DFT results

With r²SCAN, we obtain for the Sr$_{3}$Zn$_{2}$In$_{4}$ (010) surface (C2/m) (Sr$_{3}$Zn$_{2}$In$_{4}$ termination above Sr$_{3}$Zn$_{2}$In$_{4}$) a specific surface energy of 0.86 J/m2.

With r2SCAN+U, we obtain for the MgV$_{4}$O$_{10}$·4H$_{2}$O (010) surface (P-1) (O termination above O and H) a specific surface energy of 0.35 J/m2.

With HSE06, we obtain for the Ba$_{2}$Sr$_{6}$Ca (100) surface (C2/m) (12.6-Å-thick slab) (remark: doubtful: it includes the strain energy of another functional's geometry) a specific surface energy of 0.39 J/m2.

With r2SCAN+D3(BJ)-ATM, we obtain for the (11-20) surface of HgAlSCl (P3m1) (5.4 Å film) a specific surface energy of 0.29 J/m2.

Calculations on the Sr$_{2}$Pd$_{2}$In (110) surface (C2/c) with r2SCAN+rVV10 yield a specific surface energy of 0.88 J/m2.

Calculations on the LaPd$_{2}$ZnAl (100) surface (P4/nmm) with r²SCAN yield a specific surface energy of 1.16 J/m2.

With r²SCAN, we obtain for the (021) surface of Cu2MnTe3 (Fdd2) a specific surface energy of 0.25 J/m2.

Calculations on the (11-20) surface of Mn2Fe5Al (R-3m) with r²SCAN yield a specific surface energy of 1.98 J/m2.